First-principles data

compound	symmetry	theory	remark	result
MnFeO2	#62	r2SCAN+U	-	unit-cell volume (16 atoms) 196.3 Å³
Mn2IrIn	#216	PET-OMat-S (machine-learned potential)	not the ground state	unit-cell volume (Z = 4) 250.3 Å³; volume per atom 15.64 Å³
V6BiN2	#149	PW91	-	unit-cell volume (Z = 1) 125.7 Å³; volume per atom 13.97 Å³
Mo2Si	#140	PET-OMAD-S (machine-learned potential)	-	unit-cell volume 170.4 Å³; number of atoms in the cell 12; volume per atom 14.20 Å³
ZnNb5S12	#13	optB88-vdW	-	unit-cell volume 717.1 Å³; number of atoms in the cell 36
LiPtIn2	#225	DFT-PBE	-	unit-cell volume (16 atoms) 293.4 Å³
Mn3Sb	Cmcm	DFT-r2SCAN	-	unit-cell volume 288.8 Å³; number of formula units Z 4
AgZn2AlSe4	#111	DFT-r2SCAN	-	unit-cell volume (8 atoms) 189.2 Å³